First-principles data

According to PBEsol+DMFT, Ni₂Al in I4/mmm, #139 has an electronic heat capacity coefficient γ of 6.258 mJ/(mol K²).
According to PBEsol+DMFT, the (110) surface of Fe2AlSi in P4/mmm (11.8 Å film) has an electronic heat capacity coefficient γ of 24.960 mJ/(mol K²).